Calculated properties

[PBEsol] anti-CdI2-type CTa₂: unit-cell volume = 40.92 Å³, number of atoms in the cell = 3
[PBEsol] Cu₂ZnSnSe₄ (copper zinc tin selenide) (space group #121): volume of the unit cell = 363.4 Å³, number of atoms in the cell = 16
[PBEsol] MgLaPd₄In₂ (space group #166): unit-cell volume (hexagonal axes, Z = 3) = 455.7 Å³, volume per atom = 18.99 Å³
[PBEsol] CePdSn (space group #216): volume of the conventional unit cell = 290.5 Å³, number of formula units Z = 4
[HSE06] Li2Cu2TiS4 (space group I-42m): cell volume (Z = 2) = 345.8 Å³
[r2SCAN] V2Au (space group C2/m): conventional cell volume = 175.3 Å³, number of atoms in the cell = 12, volume per atom = 14.61 Å³
[r2SCAN+rVV10] SnPtS₄ (space group #10): cell volume = 125.5 Å³, number of atoms in the cell = 6
[PBEsol] PbSiC₂ (space group #156): unit cell volume (8 atoms) = 112.0 Å³, volume per atom = 14.00 Å³
[PET-OMat-S (machine-learned potential)] MgMnPt₂ (space group #47): unit cell volume (Z = 1) = 61.70 Å³
[r2SCAN] MgBePbSiAs₄ (space group #5): conventional cell volume = 1128 Å³, number of atoms in the cell = 48
[optB88-vdW] ZrSe (space group #129): cell volume V = 84.26 Å³, number of atoms in the cell = 4
[r2SCAN] Ruddlesden–Popper Li₂SrNb₂O₇ (space group #63): volume of the conventional unit cell (48 atoms) = 563.0 Å³